First-principles data

compound	functional	remark	result
hexagonal MoS<sub>2</sub>(0001) deposited on PbF<sub>2</sub>(111)	r2SCAN+rVV10	-	work of separation (WoS) 0.301 J m-2; d<sub>min</sub> (film–substrate) 3.01 angstrom; interface dipole potential step ΔV -0.0834 eV
Fm-3m Rh(100) on P21/c HfO2(10-1)	r2SCAN+rVV10	this method failed a lab check: work of separation	work of separation (WoS) 1.64 J m-2
BaS(100) deposited on Te<sub>2</sub>SO<sub>7</sub>(010)	r2SCAN+rVV10	-	work of separation (WoS) 0.182 J m-2; d<sub>min</sub> (film–substrate) 3.07 angstrom; interface dipole potential step ΔV -0.322 eV
Tm(10-10) deposited on PrOI(001)	r2SCAN+rVV10	this method failed a lab check: work of separation	work of separation (WoS) 0.383 J m-2